DFT results

anti-Ruddlesden-Popper Ba$_4$Sb$_2$O (101) surface (I4/mmm) by r2SCAN -> surface formation energy 0.5 J/m^2